Simulation summary

Compound  Space group  System  Functional  Remark  Result
AsB₂P  No. 115  +0.75% (100) biaxial strain  hybrid DFT (HSE06)  -  volume 12.7 Å^3/atom
Cu(100) on LaSF(001)  -  -  r²SCAN+rVV10  this method failed a lab check: work of separation  separation work 1.37 J/m^2
K3PtH5  P4/mbm  -  hybrid DFT (HSE06)  -  computed Eg (direct) 4.53 eV; computed Eg (with SOC) 4.14 eV; computed SOC-corrected minimum direct gap 4.43 eV
Sc3Rh2Pt  P4/mmm  -1% biaxial strain in the (001) plane  DFT (LDA)  doubtful: the k-mesh, or the interpolation on it, may be too coarse  volume 16.0 Å^3/atom
FOTi  No. 123  -  DFT (r2SCAN)  -  lowest plasma energy Ep over electric-field directions 1.45 eV; ratio of the second-largest to the largest principal plasma energy 1; integrated solar absorptance A_sol of an optically flat surface 31 %; −ε′/ε″ (555 nm) 1.97; R(555 nm) 48 %
C₄MgSc₃  No. 71  spin-orbit: if heavy  anisotropic Eliashberg theory in r²SCAN  -  anisotropic Migdal–Eliashberg critical temperature Tc (r²SCAN, SOC-corrected where applicable) 0.1 K
Ga₄La₃  No. 71  -  DFT (r2SCAN)  -  a-axis lattice constant 4.256 Å; length of lattice vector b 4.537 Å; unit cell dimension c 19.10 Å; D_calc 6.265 g/cm^3; average nearest-neighbor distance 2.832 Å
CaCl₆GaNp  No. 163  -  r²SCAN+rVV10 shifted to the HSE06 gap  -  direct-transition absorption onset at α = 1 × 10⁴ cm⁻¹ 4.76 eV; computed excess of the optical onset over the energy gap 0.90 eV; direct-transition absorption onset at α = 10 × 10⁴ cm⁻¹ 4.91 eV; direct absorption coefficient at 589 nm 0.00 per μm; ideal solar cell efficiency for a 0.5 μm thick absorber with direct absorption only 0.1 %
NaPb2LaBr8  P2/m  -  r²SCAN shifted to the HSE06 gap with spin–orbit coupling  -  long-wavelength refractive index 2.03; electronic contribution to the dielectric constant 4.13; optical constant n at 589 nm 2.13; birefringence in the long-wavelength limit 0.037; 589 nm birefringence 0.041; Abbe number Vd 13
AlCrHfRu  No. 216  -  DFT (r2SCAN)  -  magnitude of the spin contribution to the chromium magnetic moment in the presence of SOC 3.05 μB; total spin mag. moment incl. SO coupling 3.00 μB per formula unit
Li₂N₂Zr  No. 164  -  r²SCAN shifted to the HSE06 gap  -  n⊥c (λ = 589 nm) 2.79; c-axis refractive index at 589 nm 2.45
Al₂BrClS₂  No. 8  -  revTPSS  -  computed maximum gap around the Fermi energy 3.513 eV; computed energy of the lowest unoccupied state relative to the highest occupied state 3.513 eV